Simulation summary

Compound & Symmetry & System & Functional & Remark & Result \\
\hline
monoclinic BiSe$_2$ & C2/m, No. 12 & - & r²SCAN + spin-orbit coupling & The undoped crystal's own electrons and holes change the coefficient by 10 μV/K or more up to 10¹⁸ per cm³ at 600 K and up to 10¹⁹ at 900 K, and the second set's often at heavier doping and lower temperature too. Those values hang on the gap, and on giving electrons and holes the same relaxation time. r2SCAN usually makes a gap too narrow. HSE06 gives these bands a gap of 0.70 eV & undoped Seebeck coefficient along the third-best conducting direction at 300 K -535 uV/K; undoped Seebeck coefficient along the third-best conducting direction at 600 K -348 uV/K; undoped Seebeck coefficient along the third-best conducting direction at 900 K -259 uV/K \\
Y2TeO6 & P212121 & - & r²SCAN & - & stabilization energy due to electron self-trapping 0.83 eV; depth of the electron polaron state below the conduction band minimum 2.30 eV; electron self-trapping energy at a metal or metalloid site 0.83 eV \\
monoclinic Cr$_3$Te$_2$S$_2$ & C2/m, No. 12 & - & r²SCAN & - & 3d-projected local density of states at the Fermi level per eV per chromium atom 0.42; 5s-projected local density of states at the Fermi level per eV per tellurium atom 0.048; 5p-projected local density of states at the Fermi level per eV per tellurium atom 0.18; 3p-projected local density of states at the Fermi level per eV per sulfur atom 0.18 \\
stannite CuZn$_2$GaSe$_4$ & I-42m, No. 121 & - & r²SCAN & signs depend on the cell's orientation & d$_{14}$ 0.0 pC/N; d$_{36}$ -0.3 pC/N \\
tetragonal Pd$_5$CuAg$_4$ & P4/mmm, No. 123 & - & r²SCAN & - & unscreened Drude plasma energy 6.62 eV; lowest bare plasma energy over all polarisations 5.91 eV; plasmonic figure of merit −ε′/ε″ at 633 nm 0.48; absorptance averaged over the solar spectrum in the opaque limit 34 %; T$_{lum}$ (film thickness 10 nm) 32 %; width of the energy range where the principal components of Re ε differ in sign 0.00 eV \\
skutterudite CeRu4As12 & - & - & r²SCAN & - & shear modulus 89 GPa; E-modulus 220 GPa \\
Hf2SnS2Se4 & P3m1 & -2% uniaxial strain along [11-20] & GLLB-SC & - & theoretical lowest direct bandgap 1.722 eV \\
anti-Ruddlesden–Popper Ba4As2O & I4/mmm & - & r²SCAN+rVV10 & - & theoretical lowest direct bandgap 0.93 eV \\
PdInTaO6 & P42nm & - & r²SCAN & - & palladium phonon band centre 270 cm-1; indium phonon band centre 177 cm-1; tantalum phonon band centre 165 cm-1; oxygen phonon band centre 460 cm-1 \\
orthorhombic SrRhZn$_4$ & Pmma, No. 51 & - & r²SCAN & - & electric field gradient (EFG) V$_{zz}$ at strontium nuclei -1.65 ×10²¹ V/m²; EFG asymmetry parameter η at the Sr site 0.82; magnitude of the Sr quadrupole coupling constant 12.2 MHz; highest NQR transition frequency for Sr 1.91 MHz; electric field gradient (EFG) V$_{zz}$ at rhodium nuclei -6.11 ×10²¹ V/m²; EFG asymmetry parameter η at the Rh site 0.48 \\
trigonal BaCa$_2$P$_2$ & P-3m1, No. 164 & at 300 K & r²SCAN+rVV10 & - & median MFP of heat-carrying phonons 46 nm; median v$_g$ of heat-carrying phonons 2.5 km s⁻¹; median relaxation time of heat-carrying phonons 16 ps \\
tetragonal CaRu$_2$Si$_2$ & I4/mmm, No. 139 & - & r²SCAN & - & shear modulus 74.0 GPa; E-modulus 186 GPa; Poisson coefficient 0.25; crystallographic density D$_x$ 5.88 g/cm³; B 122 GPa; universal anisotropy 0.37 \\